crystal; symmetry; theory; result
Ta2Mo3; R-3m; r²SCAN; "reflectivity at 450 nm 57 %; reflectivity at 550 nm 56 %; reflectivity at 633 nm 57 %; reflectivity at 650 nm 57 %"
ThSbSe; P4/nmm; r2SCAN+rVV10; "surface energy for the energetically favored orientation and termination 0.52 J m⁻²; work function of the most stable termination of the lowest-energy surface 5.15 eV"